Calculated properties

IrTeI in P2_1/m
functional: r²SCAN+rVV10 shifted to the HSE06 gap
RI (589 nm, ⊥ bc plane): 3.58
refractive index for 589 nm light polarised parallel to the c-axis: 4.37
index of refraction along b at a wavelength of 589 nm: 4.46